Calculated properties

PBE+D3 run on YAG (Y3Al5O12) (Ia-3d) (remark: of the electrons alone, at long wavelengths) finished: RI = 1.90, birefringence = 0.000 [experiment: refractive index = 1.82 (garnet, cubic, at 1064 nm)]
BLYP run on Mo10Ag6O33 (P-1) (remark: it relaxed far from the starting structure; of the electrons alone, at long wavelengths) finished: RI = 2.11, birefringence = 0.295
PBE0, of the electrons alone, at long wavelengths run on RbLuZnF6 (Pnma) finished: RI = 1.437, birefringence = 0.006
DFT (LDA) run on spinel Cr2ZnO4 (remark: of the electrons alone, at long wavelengths) finished: RI = 2.68, birefringence = 0.000
r²SCAN0 run on Ta2ZnO6 (P42/mnm) (remark: of the electrons alone, at long wavelengths) finished: RI = 2.11, birefringence = 0.0755
DFT-PBEsol run on cristobalite-like BPO4, geometry optimized with r2SCAN (remark: on the structure from r²SCAN, of the electrons alone, at long wavelengths) finished: RI = 1.63, birefringence = 0.00795 [experiment: refractive index = 1.597 (high-cristobalite type, at 589 nm, mean index), size of the birefringence = 0.0056 (at 589 nm)]
r²SCAN with independent particles and G0W0's gap, at 589 nm run on cubic BaF2, geometry optimized with r2SCAN finished: RI = 1.47, birefringence = 0.000 [experiment: refractive index = 1.48 (average index)]
HSE06, on the structure from r²SCAN+U, of the electrons alone, at long wavelengths run on Nb2SnCoO8 (C2/m) finished: RI = 2.184, birefringence = 0.308
B3LYP run on wurtzite GaN (P63mc) (remark: of the electrons alone, at long wavelengths) finished: RI = 2.28, birefringence = 0.0295 [experiment: refractive index = 2.35 (wurtzite, at 1000 nm)]